Simulation summary

* Cs3KCa2F9 in P-3m1: r2SCAN states at the Fermi level 0.99 per eV per atom
* Ca$_{2}$PtSn in P2$_{1}$/m, monoclinic: r2SCAN states at the Fermi level 0.36 per eV per atom
* Cu5AgAu2 in Pbam: r2SCAN states at the Fermi level 0.27 per eV per atom
* FeGeP6 in C2/m: r2SCAN states at the Fermi level 0.088 per eV per atom
* Pt$_{5}$Ta in Cmmm, orthorhombic: r2SCAN states at the Fermi level 0.68 per eV per atom
* Mo3RhB3 in Cmcm: r2SCAN states at the Fermi level 0.47 per eV per atom
* Ga$_{3}$NiTi$_{4}$ in Pmm2, orthorhombic: r2SCAN states at the Fermi level 0.73 per eV per atom
* Hf$_{2}$N$_{3}$Y in P$\bar{3}$m1, trigonal: r2SCAN states at the Fermi level 0.25 per eV per atom
* AmClCu$_{6}$O$_{8}$ in Fm$\bar{3}$m, cubic: r2SCAN+U states at the Fermi level 0.15 per eV per atom
* GaLa$_{2}$Pd$_{3}$Si$_{4}$ in P$\bar{4}$m2, tetragonal: r2SCAN states at the Fermi level 0.33 per eV per atom
* LaNi$_{2}$Si$_{2}$Y in P$\bar{3}$m1, trigonal: r2SCAN states at the Fermi level 0.81 per eV per atom
* InSn$_{2}$Zn$_{2}$ in P4/mbm, tetragonal: r2SCAN states at the Fermi level 0.36 per eV per atom
* Rb$_{2}$STe$_{2}$Tl$_{2}$ in C2/m, monoclinic: r2SCAN+rVV10 states at the Fermi level 0.061 per eV per atom
* Ca$_{4}$N$_{8}$Ta$_{3}$Zn in R$\bar{3}$m, rhombohedral: r2SCAN states at the Fermi level 0.14 per eV per atom
* C15b LaMgNi$_{4}$: r2SCAN states at the Fermi level 0.63 per eV per atom
* Ag$_{3}$InSc$_{4}$ in R$\bar{3}$m, rhombohedral: r2SCAN states at the Fermi level 0.76 per eV per atom
* Ba$_{2}$O$_{4}$Rh in I4$_{1}$/acd, tetragonal: r2SCAN states at the Fermi level 0.39 per eV per atom
* PRuSc in Pnma, orthorhombic: r2SCAN states at the Fermi level 0.33 per eV per atom
* BaCu4Sn2 in I4/mcm: r2SCAN states at the Fermi level 0.33 per eV per atom
* Cu$_{4}$Sr$_{2}$Zn$_{5}$ in C2/m, monoclinic: r2SCAN states at the Fermi level 0.40 per eV per atom
* P$_{3}$Sr in C2/m, monoclinic: r2SCAN states at the Fermi level 0.006 per eV per atom
* Cr$_{3}$VW in Cmcm, orthorhombic: r2SCAN states at the Fermi level 0.39 per eV per atom
* Nb$_{2}$Pd in Fmmm, orthorhombic: r2SCAN states at the Fermi level 0.66 per eV per atom
* AsPZr in Pnma, orthorhombic: r2SCAN states at the Fermi level 0.10 per eV per atom
* C$_{2}$Nb$_{3}$Sn$_{2}$V in P3m1, trigonal: r2SCAN states at the Fermi level 0.52 per eV per atom
* IrLi in P$\bar{6}$m2, hexagonal: r2SCAN states at the Fermi level 0.54 per eV per atom
* FeIrV$_{6}$ in Amm2, orthorhombic: r2SCAN states at the Fermi level 0.59 per eV per atom
* As$_{4}$Zn in P2$_{1}$/c, monoclinic: r2SCAN states at the Fermi level 0.028 per eV per atom
* Mo$_{8}$ScW$_{2}$ in C2/m, monoclinic: r2SCAN states at the Fermi level 0.50 per eV per atom
* Ti3CoRh2 in P4/mmm: r2SCAN states at the Fermi level 0.90 per eV per atom
* CaNi2Ge2 in I4/mmm: r2SCAN states at the Fermi level 0.58 per eV per atom
* Bi$_{8}$CoPt$_{3}$ in P2/m, monoclinic: r2SCAN+rVV10 states at the Fermi level 0.32 per eV per atom